First-principles data

When ordered Cd0.5Zn0.5Te [I-42d] is calculated with HSEsol, of the electrons alone, at long wavelengths, the birefringence is 0.016 and the refractive index (RI) is 2.711.
When fluorite-type radium fluoride is calculated with PBE0, of the electrons alone, at long wavelengths, the birefringence is 0.000 and the refractive index (RI) is 1.492.
When Ga2SiS [I-42d] is calculated with r2SCANh, of the electrons alone, at long wavelengths, the birefringence is 0.107 and the refractive index (RI) is 3.090.
When Be2PN3 [Cmc21] is calculated with r2SCAN, of the electrons alone, at long wavelengths, the birefringence is 0.050 and the refractive index (RI) is 2.084.
When Ga4TeSe3 [P63mc] is calculated with r2SCAN, of the electrons alone, at long wavelengths, the birefringence is 0.367 and the refractive index (RI) is 2.706.
We ran HSE06, of the electrons alone, at long wavelengths on LiYSiO4 [P21/c] and found that its birefringence is 0.056 and its refractive index (RI) is 1.700.
When ferric phosphate [Cmcm] is calculated with HSE06, on the structure from r2SCAN+U, of the electrons alone, at long wavelengths, the birefringence is 0.156 and the refractive index (RI) is 1.931. As measured, FePO4 (heterosite, Pnma) has a refractive index of 1.91 (at 589 nm, greatest principal value, natural mineral, may contain Mn).
We ran r2SCAN, of the electrons alone, at long wavelengths on Ba3La4O9 [R3] and found that its birefringence is 0.013 and its refractive index (RI) is 1.991.